First-principles data

At the r²SCAN+rVV10 level, CuSeCl in Cmce, No. 64 shows a me* along a of 0.26 m0, a me* along c of 0.76 m0 and a me* along b of 6.1 m0.
According to r²SCAN+rVV10, Tl4Nb2O7 in P-3m1 has a mn* parallel to the (001) plane of 0.41 m0 and a me* along c of 0.60 m0.
According to r2SCAN meta-GGA, Ba₂Cu(OH)₆ in P2₁/c, No. 14 has a me* along b of 14 m0 and an electron effective mass along a direction 3° from the reciprocal axis c* of 29 m0.
According to r2SCAN meta-GGA, KBrO₄ in Pnma, No. 62 has a me* along b of 0.74 m0, a me* along c of 0.82 m0 and a me* along a of 0.99 m0.